First-principles data

PBEsol gives Li2AlIrO4 (P2/m) a softest optical mode frequency at q = 0 (negative if unstable) of 139.3 cm^-1. PBEsol+D4 predicts that In2Al2PAs3 (P-4m2) has a softest optical mode frequency at q = 0 (negative if unstable) of 53.74 cm^-1. SevenNet-0 (machine-learned potential) predicts that Al2Ga2InAs5 (I-4m2) (uniaxially strained by +1.5% along [110]) has a softest optical mode frequency at q = 0 (negative if unstable) of 49.26 cm^-1. HSE06 gives Mg2NbZr3C2 (P3m1) a softest optical mode frequency at q = 0 (negative if unstable) of 41.23 cm^-1.